Hg1 Mg1 S2 Se1 Zn1 [Pm, monoclinic]; GGA-PBEsol; unit cell volume: 280.1 Å³; number of atoms in the cell: 12; volume per atom: 23.34 Å³
Ag1 Cu3 S4 Se2 Sn2 [P1, triclinic]; GGA-PBEsol; unit cell volume: 258.1 Å³; number of formula units Z: 1
O6 Si2 Sn1 [C2, monoclinic]; rigid-ion Morse (force field) (remark: doubtful: it relaxed to a cell whose proportions differ from the given one's by over 8%); unit cell volume: 266.8 Å³; number of formula units Z: 2
B3 Br2 N3 Sb2 Te2 [P321, trigonal]; r2SCAN+rVV10; unit cell volume (Z = 1): 266.4 Å³
Ru1 V5 [Cmmm, orthorhombic]; GGA-PBEsol; unit cell volume (Z = 2): 154.5 Å³; volume per atom: 12.88 Å³
Be3 Cd2 S1 Te4 [R3m, rhombohedral]; GGA-PBEsol; unit cell volume (hexagonal axes): 743.8 Å³; number of formula units Z: 3
Nb4 S5 Se3 [Cm, monoclinic]; r2SCAN+D3(BJ); unit cell volume: 487.7 Å³; number of atoms in the cell: 24
YRh2Zn3 [P6/mmm]; r²SCAN; unit cell volume (Z = 1): 99.00 Å³; volume per atom: 16.50 Å³
Sr3GeO [P63/mmc]; HSE; unit cell volume: 260.6 Å³; number of atoms in the cell: 10
Sn2GeSi5 [Cm]; PET-MAD-S 1.6 (machine-learned potential); unit cell volume: 380.7 Å³; number of formula units Z: 2
O1 Zn1 [P42/mnm, tetragonal]; PET-MAD-S 1.6 (machine-learned potential); unit cell volume: 98.45 Å³; number of atoms in the cell: 8
Ag2 Bi1 Ge1 O5 [P-1, triclinic]; r2SCAN+rVV10; unit cell volume (18 atoms): 270.5 Å³
Al1 N2 Sc1 [R3m, rhombohedral]; MACE-MPA-0 (machine-learned potential); unit cell volume (hexagonal axes, 24 atoms): 303.3 Å³; volume per atom: 12.64 Å³
Cd1 Se2 Zn1 [R3m, rhombohedral]; PET-OMat-S (machine-learned potential); unit cell volume (hexagonal axes): 320.4 Å³; number of atoms in the cell: 12
rocksalt ScS; LAK; unit cell volume: 146.1 Å³; number of atoms in the cell: 8
WB2 [Cmmm]; OFR2; unit cell volume (Z = 2): 52.59 Å³
InNbO4 [C2/c]; MACE-MPA-0 (machine-learned potential); unit cell volume (24 atoms): 295.8 Å³
Ti3CAs [Cmcm]; r²SCAN; unit cell volume (Z = 4): 273.6 Å³
Al1 Cu1 F6 Rb1 [P312, trigonal]; SevenNet-l3i5 (machine-learned potential); unit cell volume: 146.1 Å³; number of formula units Z: 1
CaCdSi [P4/nmm]; LDA; unit cell volume: 131.5 Å³; number of formula units Z: 2
monoclinic InTaO4; r²SCAN; unit cell volume: 145.2 Å³; number of atoms in the cell: 12
LiAgAl2Se4 [I-4]; r2SCAN+rVV10; unit cell volume (16 atoms): 377.0 Å³
Ag2TeSe2S [Cc]; r2SCAN+rVV10; unit cell volume: 567.8 Å³; number of formula units Z: 4
Rb2K2Pb2SnSi [Amm2]; r²SCAN; unit cell volume: 666.8 Å³; number of formula units Z: 2